DFT results

Within DFT-r2SCAN, monoclinic Mo3FeRh6 [P21/m, No. 11] is found to have an energy above the ground-state hull of 53 meV atom⁻¹, a cohesive energy per atom of 5.61 eV per atom, a density of states at the Fermi level of 0.77 per eV per atom, a γ_bare of 18.1 mJ/(mol K²) and a calculated density of 11.39 g/cc.
Within DFT-r2SCAN, monoclinic KLiMnN2 [C2/m, No. 12] is found to have an energy above the ground-state hull of 34 meV atom⁻¹, a cohesive energy per atom of 3.50 eV per atom, a density of states at the Fermi level of 0.26 per eV per atom, a γ_bare of 3.05 mJ/(mol K²) and a calculated density of 3.22 g/cc.
orthorhombic Pr3Cu4Sn4 [Immm, No. 71] was studied in DFT-r2SCAN (remark: 4f levels left out), where its energy above the ground-state hull equals 0.0 meV atom⁻¹, its density of states at the Fermi level equals 0.21 per eV per atom, its γ_bare equals 5.4 mJ/(mol K²), its calculated density equals 7.84 g/cc and its formation enthalpy with spin-orbit coupling equals -0.574 eV per atom.
cubic Mn2VSn [Fm-3m, No. 225] was studied in DFT-r2SCAN, where its energy above the ground-state hull equals 0.0 meV atom⁻¹, its cohesive energy per atom equals 3.78 eV per atom, its density of states at the Fermi level equals 0.19 per eV per atom, its γ_bare equals 1.76 mJ/(mol K²), its calculated density equals 7.25 g/cc and its formation enthalpy with spin-orbit coupling equals -0.178 eV per atom.
La2AuSn [P21/m] was studied in DFT-r2SCAN, where its energy above the ground-state hull equals 45 meV atom⁻¹, its cohesive energy per atom equals 4.52 eV per atom, its density of states at the Fermi level equals 0.85 per eV per atom, its γ_bare equals 8.00 mJ/(mol K²), its calculated density equals 8.10 g/cc and its formation enthalpy with spin-orbit coupling equals -0.893 eV per atom.
Within DFT-r2SCAN, cubic LiPdCd2 [Fm-3m, No. 225] is found to have an energy above the ground-state hull of 0.0 meV atom⁻¹, a cohesive energy per atom of 2.37 eV per atom, a density of states at the Fermi level of 0.32 per eV per atom, a γ_bare of 3.00 mJ/(mol K²) and a calculated density of 8.24 g/cc.
Within DFT-r2SCAN, Ce2ThN3 [P-3m1] is found to have an energy above the ground-state hull of 4 meV atom⁻¹, a cohesive energy per atom of 6.43 eV per atom, a density of states at the Fermi level of 0.75 per eV per atom, a γ_bare of 10.62 mJ/(mol K²), a calculated density of 9.07 g/cc and a formation enthalpy with spin-orbit coupling of -1.724 eV per atom.
YSc2Au4In [R-3m] was studied in DFT-r2SCAN, where its energy above the ground-state hull equals 96 meV atom⁻¹, its cohesive energy per atom equals 4.31 eV per atom, its density of states at the Fermi level equals 0.46 per eV per atom, its γ_bare equals 8.64 mJ/(mol K²), its calculated density equals 10.97 g/cc and its formation enthalpy with spin-orbit coupling equals -0.796 eV per atom.